DFT results

r2SCAN meta-GGA gives the (001) surface of Ir2S3 in Pbcn (ending in half a plane of S over S and Ir) a tensile surface stress averaged over directions of 2.4 N/m.
MACE-MPA-0 (machine-learned potential) predicts that Al3Pt2Ru2Ti in P4mm has an elastic constant C44 of 94.04 GPa, a Poisson's ratio (Hill average) of 0.337, a longitudinal speed of sound in a polycrystal of 5.355 km/s, a transverse speed of sound in a polycrystal of 2.658 km/s and an elastic Debye temperature of 366.3 K.
r2SCAN meta-GGA gives Zn2La4N in C2/m a width of hyperbolic range of 0.00 eV and a mean interband ε2 from 800 to 2500 nm of 40.
PET-OMat-S (machine-learned potential) gives PbCu2Se2Te in Imm2 a lowest optical phonon at the zone centre (negative if imaginary) of 33.66 cm⁻¹.